barium tin phosphide (Ba$_3$SnP$_3$) [P2$_1$/c], vacancy on the phosphorus sublattice (V$_{P}$), 4e site at (0.34, 0.03, 0.08), most favorable growth conditions for the defect / r2SCAN+rVV10 with HSE06 band edges / defect formation energy at the valence band maximum (q = +1) 0.12 eV
cesium actinium zirconium selenide (Cs$_2$Ac$_2$ZrSe$_6$) [C2/m], vacancy on the zirconium sublattice (V$_{Zr}$), at the chemical potential limit most favorable to the defect / r2SCAN+rVV10 with HSE06 band edges (remark: further charges may be stable) / defect formation energy at the valence band maximum (q = -2) 6.57 eV / defect formation energy at the valence band maximum (q = -3) 7.97 eV / defect formation energy at the valence band maximum (q = -4) 9.73 eV
cesium erbium cadmium telluride (CsErCdTe$_3$) [Cmcm], indium-on-cadmium substitution (In$_{Cd}$), at the chemical potential limit most favorable to the defect / r2SCAN+rVV10 with HSE06 band edges / defect formation energy at the valence band maximum (q = +1) -0.73 eV / defect formation energy at the valence band maximum (q = -1) 2.57 eV
ordered Mg$_{0.5}$Cd$_{0.25}$Zn$_{0.25}$Se [I$\bar{4}$2m], zinc-on-magnesium antisite defect (Zn$_{Mg}$), at the chemical potential limit most favorable to the defect / r2SCAN+rVV10 with HSE06 band edges / defect formation energy at the valence band maximum (q = +2) 0.54 eV / defect formation energy at the valence band maximum (q = 0) 0.02 eV